crystal  space group  system  theory  remark  result
TaNiP  Pnma  -  r²SCAN  -  nearest neighbours (Ni–P) 2.26 Å; nearest neighbours (Ta–P) 2.59 Å
Cu2ZnSnS4  Pmn21  -  r²SCAN  -  elastic constant (C44) 27.3 GPa; elastic constant (C55) 25.3 GPa; elastic constant (C66) 29.3 GPa
tetragonal NbO(AsO4)  P4/n  at 600 K  r²SCAN  -  frequency below which heat is carried in 100 nm grains (50%) 90 cm-1; frequency below which heat is carried in 100 nm grains (90%) 322 cm-1
indium phosphide  -  Cr_i  r²SCAN+rVV10 with HSE06 band edges  further charges may be stable  unpaired electrons (charge +2) 4; unpaired electrons (charge +1) 5